We ran DFT-r2SCAN on RhSe2 (No. 58) and found that its E_hull is 66 meV/atom, its cohesive energy is 3.95 eV per atom, its DOS(EF) is 0.79 per eV per atom, its bare Sommerfeld coefficient is 5.58 mJ/(mol K²) and its D_calc is 7.49 g cm⁻³. In the lab, RhSe2 (pyrite, Pa-3) shows a density of 8.012 g/cm³ (powder, X-ray density).
We ran DFT-r2SCAN on PtTi3N2 (P63/mmc) and found that its E_hull is 52 meV/atom, its cohesive energy is 6.47 eV per atom, its DOS(EF) is 0.43 per eV per atom, its bare Sommerfeld coefficient is 6.12 mJ/(mol K²), its D_calc is 8.72 g cm⁻³ and its E_form (SOC) is -1.578 eV per atom.
When BaSrPt4Sn2 (No. 187) is calculated with DFT-r2SCAN, the E_hull is 101 meV/atom, the cohesive energy is 4.93 eV per atom, the DOS(EF) is 0.44 per eV per atom, the bare Sommerfeld coefficient is 8.40 mJ/(mol K²), the D_calc is 10.35 g cm⁻³ and the E_form (SOC) is -0.757 eV per atom.
When ScMgCuAg (No. 216) is calculated with DFT-r2SCAN, the E_hull is 32 meV/atom, the cohesive energy is 3.33 eV per atom, the DOS(EF) is 0.59 per eV per atom, the bare Sommerfeld coefficient is 5.60 mJ/(mol K²) and the D_calc is 5.71 g cm⁻³.
When Ba2SrPd4Sb3 (No. 115) is calculated with r2SCAN+rVV10, the E_hull is 56 meV/atom, the cohesive energy is 4.15 eV per atom, the DOS(EF) is 0.43 per eV per atom, the bare Sommerfeld coefficient is 10.2 mJ/(mol K²), the D_calc is 7.57 g cm⁻³ and the E_form (SOC) is -0.890 eV per atom.
We ran DFT-r2SCAN on Zr5AlPb2 (No. 140) and found that its E_hull is 0.0 meV/atom, its cohesive energy is 5.15 eV per atom, its DOS(EF) is 0.85 per eV per atom, its bare Sommerfeld coefficient is 16.00 mJ/(mol K²), its D_calc is 8.33 g cm⁻³ and its E_form (SOC) is -0.452 eV per atom.
When Pd8Pt2Bi (No. 12) is calculated with DFT-r2SCAN, the E_hull is 15 meV/atom, the cohesive energy is 4.33 eV per atom, the DOS(EF) is 1.10 per eV per atom, the bare Sommerfeld coefficient is 28.6 mJ/(mol K²), the D_calc is 13.94 g cm⁻³ and the E_form (SOC) is -0.089 eV per atom.
We ran DFT-r2SCAN on La2MnIr3Si4 (No. 115) and found that its E_hull is 50 meV/atom, its cohesive energy is 6.07 eV per atom, its DOS(EF) is 0.56 per eV per atom, its bare Sommerfeld coefficient is 13.2 mJ/(mol K²), its D_calc is 9.51 g cm⁻³ and its E_form (SOC) is -0.959 eV per atom.
When V3InC2 (No. 194) is calculated with DFT-r2SCAN, the E_hull is 17 meV/atom, the cohesive energy is 5.78 eV per atom, the DOS(EF) is 0.59 per eV per atom, the bare Sommerfeld coefficient is 8.34 mJ/(mol K²) and the D_calc is 6.86 g cm⁻³.
When Ho3Ir (No. 62) is calculated with DFT-r2SCAN (remark: 4f levels left out), the E_hull is 0.0 meV/atom, the DOS(EF) is 0.85 per eV per atom, the bare Sommerfeld coefficient is 8.04 mJ/(mol K²), the D_calc is 10.96 g cm⁻³ and the E_form (SOC) is -0.681 eV per atom.
We ran r2SCAN+rVV10 on Ba2Ag3BiSb4 (No. 115) and found that its E_hull is 94 meV/atom, its cohesive energy is 3.25 eV per atom, its DOS(EF) is 0.19 per eV per atom, its bare Sommerfeld coefficient is 4.6 mJ/(mol K²), its D_calc is 7.32 g cm⁻³ and its E_form (SOC) is -0.473 eV per atom.
When LaYC (No. 59) is calculated with r2SCAN+rVV10, the E_hull is 31 meV/atom, the cohesive energy is 5.72 eV per atom, the DOS(EF) is 0.73 per eV per atom, the bare Sommerfeld coefficient is 5.16 mJ/(mol K²) and the D_calc is 5.22 g cm⁻³.